RhPt in P4/mmm | optB88-vdW | density of states within about 0.2 eV of the Fermi level 1.882 states/eV per atom
half-Heusler BiNiZr | PBEsol, fully quasi-harmonic | mean linear thermal expansion at 300 K in the full quasi-harmonic approximation by PBEsol 13.1 10⁻⁶/K